First-principles data

Calculations on Cr2MnIrN (space group Pmm2) with r2SCAN yield a ΔE_hull of 132 meV per atom, a cohesive energy of 4.83 eV per atom, a N(EF) of 0.77 per eV per atom, a γ_bare of 9.05 mJ/(mol K²), a mass density of 10.1 g/cm^3 and an E_form (SOC) of -0.402 eV per atom. With r2SCAN+rVV10, we obtain for trigonal AgCl8Cu2Rb3 (space group P-3m1) a ΔE_hull of 53 meV per atom, a cohesive energy of 3.15 eV per atom, a N(EF) of 0.42 per eV per atom, a γ_bare of 14.0 mJ/(mol K²) and a mass density of 3.38 g/cm^3.